When Ti2CoCu in P4/mmm, #123 is calculated with DFT (LDA) (remark: doubtful), the magnetic moment per formula unit is 0.00 μB.
When LuAg3Br6 in P-31c is calculated with r²SCAN+rVV10, the magnetic moment per formula unit is 0.00 μB.